{"compound": "Ru2ZnO6 (100)", "space_group": "P42/mnm, tetragonal", "system": "thickness t = 9.1 Å", "method": "PBEsol", "density of states within about 0.2 eV of the Fermi level [states/eV per atom]": 0.567}
{"compound": "RbPbAsCl6", "space_group": "P312, trigonal", "method": "r²SCAN+rVV10", "nearest neighbours (As–Cl) [Å]": 2.51, "nearest neighbours (Pb–Cl) [Å]": 2.88, "nearest neighbours (Rb–Cl) [Å]": 3.23}
{"compound": "InSb0.023N0.977", "space_group": "P63mc, hexagonal", "system": "random substitutional alloy", "method": "r2SCAN", "volume [Å³ per atom]": 15.9}
{"compound": "C13H23N3O3", "space_group": "P1, triclinic", "method": "r²SCAN+rVV10", "distance to the next valence band [eV]": 0.03}
{"compound": "Zn2Sn2AsP3", "space_group": "C2, monoclinic", "system": "nickel incorporated on the tin sublattice", "method": "r²SCAN with HSE06 band edges", "remark": "further charges may be stable", "unpaired electrons (charge 0)": 0.00, "unpaired electrons (charge -1)": 3, "unpaired electrons (charge -2)": 2}
{"compound": "Cd3Hg3Se2Te4", "space_group": "Cm, monoclinic", "system": "+1.2% uniaxial strain parallel to [010]", "method": "PBEsol", "volume [Å³ per atom]": 32.4}
{"compound": "baddeleyite-type HfO2", "system": "barium incorporated on the hafnium sublattice paired with interstitial fluorine", "method": "HSE06", "remark": "Ba_Hf–F_i can rearrange into a lower defect; the host may rearrange around Ba_Hf(0); the host may rearrange around F_i(0); F_i can rearrange into a lower defect", "binding energy (positive if they attract) (between neutral defects) [eV]": 1.49}
{"compound": "Zr2TaNbTe8", "space_group": "P-3m1, trigonal", "system": "neutral niobium on the zirconium site, 36-atom supercell, referenced to the pure elements", "method": "rVV10", "defect formation energy [eV]": 1.46}
{"compound": "BaPbGa4O8", "space_group": "Imm2", "method": "r2SCAN", "energy of formation [eV per atom]": -2.14}
{"compound": "TaMo3", "space_group": "Cmmm, orthorhombic", "method": "r2SCAN", "states at the Fermi level [per eV per atom]": 0.47}
{"compound": "Sn5GeSiC", "space_group": "Pm, monoclinic", "method": "HSE06", "density of states within about 0.4 eV of the Fermi level [states/eV per atom]": 0.188}
{"compound": "C18H8Cl4O2", "space_group": "C2/c, monoclinic", "method": "HSE06", "theoretical band gap [eV]": 3.71}
{"compound": "CrCl2 (100)", "space_group": "Pnnm, orthorhombic", "system": "top layer Cl, then Cr, from the bulk band edges", "method": "r²SCAN+U", "surface electron affinity [eV]": 4.52}
{"compound": "W2RhNi", "space_group": "Pmm2", "method": "MACE-MPA-0 (machine-learned potential)", "lowest optical phonon at the zone centre (negative if imaginary) [cm⁻¹]": 63.51}
{"compound": "ZnSiN2(010)/BeAl2O4(101) interface", "method": "r²SCAN+rVV10", "work of separation [J/m²]": 1.75, "shortest distance across [Å]": 1.64, "interface dipole [eV]": 0.891}
{"compound": "SrCdOTe", "space_group": "P63mc, hexagonal", "system": "at the lattice parameters of SrZnOTe", "method": "HSE06", "theoretical smallest direct gap [eV]": 2.304}